First-principles data

- TeCl3 (Cm): r²SCAN+D3(BJ) cell volume V (Z = 4) 480.0 Å³
- A15 V3Sn (Pm-3n): r²SCANh cell volume V (8 atoms) 130.3 Å³